compound; space group; theory; result
F2 O1 Pd2; I4_1/amd, no. 141; r²SCAN; "field gradient Vzz (O) 1.23 ×10²¹ V/m²; field gradient's asymmetry (O) 0.00; quadrupole coupling size (O) 0.760 MHz; highest NQR line (O) 0.228 MHz; field gradient Vzz (F) -13.4 ×10²¹ V/m²; field gradient's asymmetry (F) 0.31"
In1 Si1 Sr1; P6_3/mmc, no. 194; r²SCAN; "field gradient Vzz (In) 4.80 ×10²¹ V/m²; field gradient's asymmetry (In) 0.00; quadrupole coupling size (In) 89.5 MHz; highest NQR line (In) 14.9 MHz; field gradient Vzz (Si) -0.87 ×10²¹ V/m²; field gradient's asymmetry (Si) 0.00"
orthorhombic CoSe2; Pnnm; r²SCAN; "field gradient Vzz (Co) 2.06 ×10²¹ V/m²; field gradient's asymmetry (Co) 0.71; quadrupole coupling size (Co) 21.0 MHz; highest NQR line (Co) 4.25 MHz; field gradient Vzz (Se) 32.7 ×10²¹ V/m²; field gradient's asymmetry (Se) 0.29"
Am1 Ba1 O8 P2; C2/c, no. 15; r²SCAN; "field gradient Vzz (Ba) -8.63 ×10²¹ V/m²; field gradient's asymmetry (Ba) 0.53; quadrupole coupling size (Ba) 49.3 MHz; highest NQR line (Ba) 25.8 MHz; field gradient Vzz (P) -0.85 ×10²¹ V/m²; field gradient's asymmetry (P) 0.49"
In1 N1 Tb3; Pm-3m, no. 221; r²SCAN; "field gradient Vzz (In) 0.00 ×10²¹ V/m²; field gradient Vzz (N) 0.00 ×10²¹ V/m²"
As1 Ba2 Ge2 In2; C2/m, no. 12; r²SCAN; "field gradient Vzz (As) 19.7 ×10²¹ V/m²; field gradient's asymmetry (As) 0.07; quadrupole coupling size (As) 148 MHz; highest NQR line (As) 74.3 MHz"
AgAu3Zn; P-1; r²SCAN; "field gradient Vzz (Ag) -1.72 ×10²¹ V/m²; field gradient's asymmetry (Ag) 0.53; field gradient Vzz (Zn) -1.61 ×10²¹ V/m²; field gradient's asymmetry (Zn) 0.48; quadrupole coupling size (Zn) 4.75 MHz; highest NQR line (Zn) 1.37 MHz"
Ti3RhAl2C; Fd-3m; r²SCAN; "field gradient Vzz (Ti) -5.02 ×10²¹ V/m²; field gradient's asymmetry (Ti) 0.47; quadrupole coupling size (Ti) 30.0 MHz; highest NQR line (Ti) 6.28 MHz; field gradient Vzz (Rh) 5.71 ×10²¹ V/m²; field gradient's asymmetry (Rh) 0.00"